Pd7Cu (Fm-3m) / r2SCAN meta-GGA / density of states at the Fermi level: 1.20 per eV per atom
NiAs-type palladium monotelluride / r²SCAN+rVV10 / net magnetization: 0.00 Bohr magnetons per atom
SrCuAs (P63/mmc), holes / r²SCAN+SOC (remark: The undoped crystal's own electrons and holes change the coefficient by 10 μV/K or more up to 10¹⁹ per cm³ at 300 K, up to 10¹⁹ at 600 K and up to 10²⁰ at 900 K, and the second set's often at heavier doping and lower temperature too. Those values hang on the gap, and on giving electrons and holes the same relaxation time. r2SCAN usually makes a gap too narrow. HSE06 gives these bands a gap of 0.49 eV) / maximum S²σ/τ at room temperature for abs(S) ≥ 100 μV/K: 4.8 ×10¹⁰ W/(m K² s) / maximum S²σ/τ at 900 K for abs(S) ≥ 100 μV/K: 23 ×10¹⁰ W/(m K² s)
monoclinic Ag₂UO₂F₄ (C2/m) / r2SCAN meta-GGA / electron occupation of the 2p subshell per oxygen atom: 4.3 / barycentre of the filled part of the O 2p band referenced to the valence band edge Ev: -3.12 eV / electron occupation of the 2p subshell per fluorine atom: 5.5 / barycentre of the filled part of the F 2p band referenced to the valence band edge Ev: -3.56 eV
NbNi2Rh6 (C2/m) / r2SCAN meta-GGA / magnitude of CQ(Ni): 3.60 MHz / Ni NQR frequency ν_NQR (highest line): 1.91 MHz
rhombohedral La₂PtAl₆Si₄(10-14) slab (R-3m), Si termination above LaAl₂ / r2SCAN meta-GGA / surface relaxation Δz of the outer Si atoms (relative to the slab center, outward positive): -0.13 Å
CePtSi (I41md) / r2SCAN meta-GGA / partial DOS of Ce 5d states at EF per eV and Ce atom: 0.61 / partial DOS of Ce 4f states at EF per eV and Ce atom: 1.52 / partial DOS of Pt 5d states at EF per eV and Pt atom: 0.24 / partial DOS of Si 3p states at EF per eV and Si atom: 0.50
hexagonal La₇Ga₃ (P6₃mc) / r2SCAN meta-GGA / minimum La–Ga interatomic distance: 3.12 Å